First-principles data

LaNiAl2 in Pmma
functional: r²SCAN
magnetic moment: 0.00 μ_B/atom

MgAuCd in I4mm
functional: GGA-PBEsol
magnetic moment: 0.00 μ_B/atom

AuBe2 in I4/mmm
functional: r²SCAN
magnetic moment: 0.00 μ_B/atom

YGe2 in P6/mmm
functional: GGA-PBE
magnetic moment: 0.00 μ_B/atom

ordered BaHf0.875Ti0.125O3 in Amm2
functional: r²SCAN
magnetic moment: 0.00 μ_B/atom

rubidium germanium iodide in Cc
functional: r²SCAN+rVV10
magnetic moment: 0.00 μ_B/atom

Mg2PdIn in P4/mmm
functional: r²SCAN+rVV10
magnetic moment: 0.00 μ_B/atom

Sr2CaTeO6 in R-3
functional: r²SCAN
magnetic moment: 0.00 μ_B/atom